Simulation summary

When Mg₂Cd₃Se₂Te₃ (Imm2) is calculated with DFT (PBEsol), the bulk modulus is 43 GPa.
We ran DFT (PBEsol) on Mg₁₄MnBi (P-6m2) and found that its density of states within about 0.4 eV of the Fermi level is 0.489 states/eV per atom, its spin polarisation near the Fermi level is -21.47 % and its largest spin moment on one atom is 3.784 μB.
We ran hybrid DFT (HSE06) on Ce₂CuBr₈ (P1) and found that its computed band gap is 2.00 eV.
When YFeSb₂ (P4/nmm) is calculated with DFT (r2SCAN), the nearest neighbours (Fe–Sb) is 2.71 Å, the nearest neighbours (Sb–Sb) is 2.96 Å and the nearest neighbours (Y–Sb) is 3.15 Å.
When interstitial O (Oᵢ) in Sc₂TeO₆ (P4₂/mnm) is calculated with r²SCAN with HSE06 band edges (remark: further charges may be stable), the transition level above valence band (0/-2) is 2.48 eV and the transition level below conduction band (0/-2) is 1.86 eV.
When K₈As₂Po (Immm) is calculated with r²SCAN+rVV10, the electrons per atom (filled shells, Po 6p) is 5.3 and the band centre from the valence band top (filled shells, Po 6p) is -2.08 eV.
When Ag₄Br₂I₅Cl (Cm) is calculated with HISS, the computed band gap is 0.00 eV.
When ScAgAu₂ (Pmmn) is calculated with DFT (r2SCAN), the reflectance (450 nm) is 39 %, the reflectance (550 nm) is 54 %, the reflectance (633 nm) is 62 % and the reflectance (650 nm) is 64 %.
When In₅Al₂As₇ (R3m) is calculated with PET-OMat-S (machine-learned potential), the lowest optical phonon at the zone centre (negative if imaginary) is 26.68 cm⁻¹, the mean lattice thermal conductivity at 300 K is 13.29 W/(m K), the lattice thermal conductivity across the c axis at 300 K is 14.82 W/(m K), the lattice thermal conductivity along the c axis at 300 K is 10.23 W/(m K) and the mean lattice thermal conductivity at 300 K with a single isotope of each element is 13.31 W/(m K).
We ran DFT (r2SCAN) on CaMgAu₂ (R-3m) and found that its volume is 22.1 Å³ per atom.
When Hg(IO₃)₂ (Pca2₁) is calculated with r²SCAN+rVV10, the energy of formation is -0.40 eV per atom.
When La₂Ir₂Zn₃ (C2/m) is calculated with DFT (r2SCAN), the unscreened plasma energy of free electrons is 3.37 eV, the least unscreened plasma energy over polarisations is 2.77 eV, the lowest plasmon is 13.02 eV, the sunlight absorbed by an opaque piece is 45 %, the daylight through a 10 nm film is 27 % and the width of hyperbolic range is 0.00 eV.
We ran AM05 on B₇N₅P₂ (R3m) and found that its density of states within about 0.4 eV of the Fermi level is 0.055 states/eV per atom.
When RbEr(SO₄)₂ (P-3) is calculated with DFT (r2SCAN) (remark: 4f levels left out), the energy above hull is 16 meV/atom and the density is 3.78 g/cm³.
When MgZrTeO₆ (P312) ((11-20) plane strained biaxially by +3%) is calculated with PET-MAD-S 1.6+D3(BJ) (machine-learned potential), the energy relative to the unstrained cell is 11.60 meV/atom and the mean in-plane stress, positive in tension is 4.553 GPa.
When MgO (P4₂/mnm) (-0.5% uniaxial strain parallel to [110]) is calculated with DFT (r2SCAN), the lattice constant a is 5.476 Å, the lattice constant c is 3.270 Å, the density is 2.730 g/cm³, the mean distance to the nearest neighbour is 1.947 Å, the shortest distance from Mg to its first shell of neighbours is 1.946 Å and the longest distance from Mg to its first shell of neighbours is 1.990 Å. In experiments on unstrained MgO (periclase, Fm-3m), the density is 3.58 g/cm³ (298 K).